| Compound | Space group | Theory | Remark | Volume of the conventional unit cell (Z = 2) [Å³] | Volume per atom [Å³] |
|---|---|---|---|---|---|
| cesium iridium sulfide Cs4IrS4 | C2/m, #12 | GGA-PBEsol | not the ground state | 616.3 | 34.24 |